When Zn2Cu3Pd4 [P-3m1] is calculated with r2SCAN meta-GGA, the density of states at the Fermi energy is 0.31 per eV per atom. When Cu3NiY2 [Pmm2] is calculated with r2SCAN meta-GGA, the density of states at the Fermi energy is 0.65 per eV per atom.